{"formula": "Mn2O24P6SnV3", "sg": "P1, no. 1", "xc": "r²SCAN+U", "average volume per atom [A^3/atom]": 12.4}